Crystal, Space group, System, Functional, Defect formation energy E_form of a closely spaced antisite pair [eV]
permingeatite (Cu₃SbSe₄), -, "Cu–Sb antisite pair, charge: 0", DFT-r2SCAN, 1.40
Ti10Ga6C, P-31m, "Ga and Ti on each other's sites, charge: 0", DFT-r2SCAN, 2.02